First-principles data

band alignment in G0W0 (on r2SCAN's bands) predicts that the TlAs<sub>4</sub>O<sub>6</sub>Br(0001) surface (P6/mmm, No. 191) has a G0W0 ionization potential of the most stable surface of 7.63 eV and a depth of the G0W0 quasiparticle conduction band edge below the vacuum level of 2.37 eV.